Computed values

DFT (r2SCAN) run on cubic BaAu [Pm-3m] finished: mean Bader charge on barium atoms = 1.23 e, mean Bader charge on gold atoms = -1.23 e